ZnAs2Te (R3m)
functional: r²SCAN+D3(BJ)
lowest q = 0 optical phonon frequency ν_opt (minus sign if imaginary): 50.46 1/cm

Ti2Fe3Al (P4/mmm)
functional: DFT (r2SCAN)
net magnetic moment μ: 0.0 μ_B/atom

MnPd6In3 (P21/m)
functional: DFT (r2SCAN)
V/N: 16 Å3/atom

SrAlH4I (C2/m)
functional: DFT (r2SCAN)
electron effective mass: 0.66 m_0

Pmn21 Cu2HgSiSe4(010) on Pnma YF3(101)
functional: r²SCAN+rVV10 with HSE06 band edges
VBO (film − the substrate): 5.25 eV
CBO (film − the substrate): -4.03 eV

lithium hexafluorogermanate (P321)
functional: hybrid DFT (HSE06)
high-frequency dielectric constant ε∞: 2.00
refractive index: 1.41
linear birefringence: 0.013
sub-bandgap reflectance: 0.030
αe: 5.52 Å³ per formula unit

alpha-yttrium
functional: BEEF-vdW
elastic modulus C33: 80.8 GPa
elastic modulus C44: 25.6 GPa
measured: C33 = 76.9 GPa, C44 = 24.31 GPa (hcp, single crystal, 300 K, adiabatic)

Fm-3m SnF3(100) on P213 FeSi(100)
functional: r²SCAN+rVV10 with HSE06 band edges
VBO (film − the substrate): -1.78 eV
CBO (film − the substrate): 0.737 eV

Gd3Ga5O12 (Ia-3d)
functional: HSE06+D3
a: 12.285 angstrom
measured: a = 12.376 Å (garnet, high-purity stoichiometric)

BiSc6Se4 (Cmcm)
functional: DFT (r2SCAN)
formation enthalpy: -1.5 eV atom⁻¹

Nb3N2 (C2/m)
functional: DFT (r2SCAN)
formation enthalpy: -1.1 eV atom⁻¹

Fe3(SO4)4·2H2O (P21/c)
functional: r²SCAN+U
DOS effective mass md* of the conduction band: 28 m_0
effective density of states in the conduction band at 300 K: 3.7e+21 per cm³
ΔE to next CB (same spin): 0.00 eV
density-of-states mass md* for holes: 22 m_0
effective density of states in the valence band at 300 K: 2.6e+21 per cm³
spacing between the uppermost valence band and the next one of like spin: 0.00 eV